{"compound": "CoPt3O6", "space_group": "Cmmm", "system": "absolute temperature 300 K", "method": "r²SCAN+U", "force from third-order IFCs as % of that from second-order IFCs at classical thermal displacements": 11, "four-phonon scattering as a percentage of all scattering of heat-carrying phonons": 9, "percentage of κ_lat carried by phonon coherences": 1}
{"compound": "Rb4SnO4", "space_group": "P-1", "system": "absolute temperature 300 K", "method": "r2SCAN", "force from third-order IFCs as % of that from second-order IFCs at classical thermal displacements": 23, "four-phonon scattering as a percentage of all scattering of heat-carrying phonons": 15, "percentage of κ_lat carried by phonon coherences": 36}
{"compound": "Rh2(SO4)3", "space_group": "R-3", "system": "at 300 K", "method": "r2SCAN", "force from third-order IFCs as % of that from second-order IFCs at classical thermal displacements": 14}
{"compound": "LiAl(PO4)(OH)", "space_group": "P-1", "system": "absolute temperature 300 K", "method": "r2SCAN", "force from third-order IFCs as % of that from second-order IFCs at classical thermal displacements": 15, "four-phonon scattering as a percentage of all scattering of heat-carrying phonons": 8, "percentage of κ_lat carried by phonon coherences": 6}
{"compound": "NiTiF6", "space_group": "R-3", "system": "absolute temperature 600 K", "method": "r²SCAN+U", "force from third-order IFCs as % of that from second-order IFCs at classical thermal displacements": 27, "four-phonon scattering as a percentage of all scattering of heat-carrying phonons": 22, "percentage of κ_lat carried by phonon coherences": 18}
{"compound": "Rh2Te2IBr", "space_group": "Cm", "system": "at 300 K", "method": "r²SCAN+rVV10", "force from third-order IFCs as % of that from second-order IFCs at classical thermal displacements": 17, "four-phonon scattering as a percentage of all scattering of heat-carrying phonons": 4, "percentage of κ_lat carried by phonon coherences": 1}
{"compound": "ZnNiF6", "space_group": "R-3", "system": "absolute temperature 300 K", "method": "r²SCAN+U", "force from third-order IFCs as % of that from second-order IFCs at classical thermal displacements": 17, "four-phonon scattering as a percentage of all scattering of heat-carrying phonons": 9, "percentage of κ_lat carried by phonon coherences": 4}
{"compound": "CaMg2Ga2N4", "space_group": "Cm", "system": "absolute temperature 300 K", "method": "r2SCAN", "force from third-order IFCs as % of that from second-order IFCs at classical thermal displacements": 16, "four-phonon scattering as a percentage of all scattering of heat-carrying phonons": 5, "percentage of κ_lat carried by phonon coherences": 2}
{"compound": "GdMnGe2O7", "space_group": "Cmme", "system": "absolute temperature 600 K", "method": "r²SCAN+U", "force from third-order IFCs as % of that from second-order IFCs at classical thermal displacements": 19, "four-phonon scattering as a percentage of all scattering of heat-carrying phonons": 11, "percentage of κ_lat carried by phonon coherences": 15}
{"compound": "Ca3PbH2", "space_group": "Cmcm", "system": "absolute temperature 600 K", "method": "r2SCAN", "force from third-order IFCs as % of that from second-order IFCs at classical thermal displacements": 28, "four-phonon scattering as a percentage of all scattering of heat-carrying phonons": 17, "percentage of κ_lat carried by phonon coherences": 19}
{"compound": "PdGeS", "space_group": "Pca21", "system": "absolute temperature 600 K", "method": "r2SCAN", "force from third-order IFCs as % of that from second-order IFCs at classical thermal displacements": 21, "four-phonon scattering as a percentage of all scattering of heat-carrying phonons": 6, "percentage of κ_lat carried by phonon coherences": 1}
{"compound": "Si3C", "space_group": "P-4m2", "system": "absolute temperature 600 K", "method": "r2SCAN", "force from third-order IFCs as % of that from second-order IFCs at classical thermal displacements": 19, "four-phonon scattering as a percentage of all scattering of heat-carrying phonons": 9, "percentage of κ_lat carried by phonon coherences": 0.00}